We ran rigid-ion Morse (force field) on Mg4GeSnO8 (P3m1) and found that its unit cell volume is 167.1 Å³ and its number of atoms in the cell is 14.
When the Mo-Ir-Co compound Mo2Ir3Co3 (Amm2) is calculated with r²SCAN, the unit cell volume (Z = 2) is 212.8 Å³.
We ran optB86b-vdW on the Ba-Au-Ga compound BaAuGa3 (I4mm) and found that its unit cell volume is 225.7 Å³ and its number of formula units Z is 2.
When cerium strontium lead oxide (Ce2SrPbO6) (R3) is calculated with PBEsol, the unit cell volume (hexagonal axes) is 483.3 Å³ and the number of atoms in the cell is 30.
When tin lead oxide (SnPbO2) (Cmc2_1) is calculated with vdW-DF-C09, the unit cell volume is 279.4 Å³ and the number of formula units Z is 4.
When TiRu2RhAl2 (P4mm) is calculated with revTPSS, the unit cell volume is 81.60 Å³ and the number of formula units Z is 1.
We ran MACE-MPA-0 (machine-learned potential) on tantalum tungsten niobium phosphide (TaWNbP3) (P3m1) and found that its unit cell volume (6 atoms) is 90.22 Å³ and its volume per atom is 15.04 Å³.
We ran r²SCAN on magnesium cadmium silicide (MgCd7Si4) (P-43m) and found that its unit cell volume (12 atoms) is 262.1 Å³.
We ran PBE on the Tb-V-Ir compound TbV2Ir3 (Imma) and found that its unit cell volume (Z = 4) is 410.2 Å³.
We ran PET-OMat-S+D3(BJ) (machine-learned potential) on LiAlP2S6 (C2/c) and found that its unit cell volume is 785.5 Å³ and its number of formula units Z is 4.
When Rb2In2As2O (C2/m) is calculated with r²SCAN, the unit cell volume is 388.6 Å³ and the number of atoms in the cell is 14.
When calcium cobalt fluoride (CaCoF6) (R-3) is calculated with r²SCAN, the unit cell volume (hexagonal axes, 24 atoms) is 313.9 Å³ and the volume per atom is 13.08 Å³.